C14H28N2O4 (P-1, triclinic)
functional: r2SCAN+rVV10
b-axis hole effective mass: 2.7 mₑ

C15H12N4S (P-1, triclinic)
functional: r2SCAN+rVV10
hole effective mass at 5° from the c axis: 7.7 mₑ
m_h at 5° to [100]: 15 mₑ

Cl2 Nb1 S4 Tl5 (Amm2, orthorhombic)
functional: r2SCAN+rVV10
m_h* (∥ c): 0.86 mₑ
b-axis hole effective mass: 0.90 mₑ
effective hole mass parallel to a: 1.0 mₑ

Al2 Cl2 O5 Sr3 (P212121, orthorhombic)
functional: r²SCAN
m_h* (∥ c): 13 mₑ
b-axis hole effective mass: 17 mₑ
effective hole mass parallel to a: 26 mₑ

Ag8 Ce1 Se6 (R-3, rhombohedral)
functional: r²SCAN
hole eff. mass (ab plane): 1.8 mₑ
m_h* (∥ c): 2.4 mₑ

MnScWO6 (P42nm)
functional: r2SCAN+U
hole eff. mass (ab plane): 5.4 mₑ
m_h* (∥ c): 8.0 mₑ

Cm2H4Se (R-3m, rhombohedral)
functional: r²SCAN
hole eff. mass (ab plane): 0.30 mₑ
m_h* (∥ c): 5.8 mₑ

Cs2InBr5 (I4mm)
functional: r2SCAN+rVV10
hole eff. mass (ab plane): 2.1 mₑ
m_h* (∥ c): 9.0 mₑ

La2 Mn1 O12 Ra2 W2 (R-3m, rhombohedral)
functional: r2SCAN+U
hole eff. mass (ab plane): 2.3 mₑ

As1 Bi1 Se3 (P21/m, monoclinic)
functional: r2SCAN+rVV10
effective mass of holes at 9° to the ab-plane normal: 0.39 mₑ
b-axis hole effective mass: 0.66 mₑ
m_h at 9° to [100]: 2.3 mₑ

ternary skutterudite Ge3Ir2S3 (R-3, rhombohedral)
functional: r²SCAN
hole eff. mass (ab plane): 0.23 mₑ
m_h* (∥ c): 0.22 mₑ

Ba2 Ge4 La2 O13 (C2/c, monoclinic)
functional: r²SCAN
b-axis hole effective mass: 4.9 mₑ
m_h at 5° to [100]: 23 mₑ

Sc2CHF (P3m1, trigonal)
functional: r²SCAN
hole eff. mass (ab plane): 1.7 mₑ
m_h* (∥ c): 2.3 mₑ

As1 Cu2 Li1 Se4 (I-42m, tetragonal)
functional: r²SCAN
hole eff. mass (ab plane): 0.67 mₑ
m_h* (∥ c): 0.63 mₑ

Pa1 S8 Tl3 U3 (R-3m, rhombohedral)
functional: r2SCAN+rVV10
hole eff. mass (ab plane): 0.57 mₑ
m_h* (∥ c): 12 mₑ

Ba4 Cl2 N4 W1 (P21/m, monoclinic)
functional: r2SCAN+rVV10
effective hole mass parallel to a: 1.2 mₑ
b-axis hole effective mass: 4.4 mₑ

Na2 O6 Pd1 Te1 (P-31c, trigonal)
functional: r²SCAN
hole eff. mass (ab plane): 4.3 mₑ
m_h* (∥ c): 12 mₑ

Al1 Cl6 Ir1 (C2, monoclinic)
functional: r2SCAN+rVV10
effective mass of holes in a direction inclined at 2° to [10−1]: 2.5 mₑ
b-axis hole effective mass: 3.0 mₑ
m_h* along [101]: 3.1 mₑ

K2 Nd1 Pm1 Te4 (P2/m, monoclinic)
functional: r2SCAN+rVV10
b-axis hole effective mass: 0.39 mₑ
effective hole mass parallel to a: 0.39 mₑ
hole effective mass perpendicular to the ab plane: 2.0 mₑ

C7H9N3O4 (P-1)
functional: r2SCAN+rVV10
effective hole mass parallel to a: 1.8 mₑ

C14H12BrNO (P21, monoclinic)
functional: r2SCAN+rVV10
m_h at 2° to [100]: 3.9 mₑ
effective mass of holes at 2° to the ab-plane normal: 5.7 mₑ
b-axis hole effective mass: 6.3 mₑ

Ag1 Fe1 O8 S2 (C2/m, monoclinic)
functional: r2SCAN+U
hole effective mass at 21° from the c axis: 4.8 mₑ
b-axis hole effective mass: 9.4 mₑ
effective mass of holes in a direction inclined at 20° to [101]: 11 mₑ

Ca2 Cl7 Cs2 Tl1 (I4/mmm, tetragonal)
functional: r2SCAN+rVV10
hole eff. mass (ab plane): 3.3 mₑ

La(CN2)Cl (P21/m)
functional: r²SCAN
m_h at 5° to [100]: 2.0 mₑ
b-axis hole effective mass: 6.3 mₑ
effective mass of holes at 5° to the ab-plane normal: 20 mₑ

Fe2TiO4 (P21)
functional: r2SCAN+U
m_h* along [101]: 36 mₑ

Br8 Cr1 Mg3 (C2/m, monoclinic)
functional: r2SCAN+U+rVV10
b-axis hole effective mass: 47 mₑ

As5 Br1 Ca8 (I-4, tetragonal)
functional: r2SCAN+rVV10
hole eff. mass (ab plane): 0.59 mₑ
m_h* (∥ c): 0.89 mₑ

As1 Ga3 Se2 Te1 (Cm, monoclinic)
functional: r2SCAN+rVV10
b-axis hole effective mass: 0.19 mₑ
effective mass of holes at 11° to the ab-plane normal: 0.85 mₑ
m_h at 11° to [100]: 7.5 mₑ

C30H30Er2N2O16 (P-1)
functional: r2SCAN+rVV10
effective mass of holes in a direction inclined at 3° to [01−1]: 5.8 mₑ
effective mass of holes in a direction inclined at 4° to [011]: 46 mₑ

Rb2AgBr3 (Pnma)
functional: r2SCAN+rVV10
b-axis hole effective mass: 3.1 mₑ
effective hole mass parallel to a: 45 mₑ

La3 Sc1 Te6 (Pnnm, orthorhombic)
functional: r2SCAN+rVV10
b-axis hole effective mass: 0.19 mₑ
m_h* (∥ c): 0.64 mₑ
effective hole mass parallel to a: 0.95 mₑ

C1 Li2 O7 P1 Tl1 (P21/m, monoclinic)
functional: r²SCAN
m_h at 2° to [100]: 4.8 mₑ
effective mass of holes at 2° to the ab-plane normal: 22 mₑ